First-principles data

| crystal | space group | theory | remark | result |
|---|---|---|---|---|
| RbDySnCl6 | P312 | DFT-HSE06 | 4f levels left out | calculated minimum direct energy gap 4.84 eV; calculated band gap in the presence of spin-orbit coupling 4.59 eV; calculated minimum direct band gap with spin-orbit coupling 4.60 eV |
| Ga2TeS2 | I41md | DFT-HSE06 | - | calculated minimum direct energy gap 3.03 eV; calculated band gap in the presence of spin-orbit coupling 2.73 eV |